Simulation summary

RuRh₂Pt (I4̄m2) by r²SCAN => resistivity times mean free path along worst axis 5.49 ×10⁻¹⁶ Ω m²
film of cubic BaO(100) on orthorhombic Sb₂S₃(100) by r2SCAN+rVV10 => work of separation 0.344 J/m², shortest distance across 3.38 Å, interface dipole -0.963 eV